DFT results

Ti5Co4Al (P4/mmm), -2% biaxial strain in the (110) plane by PBEsol+DMFT → γel 49.67 mJ/(mol K²)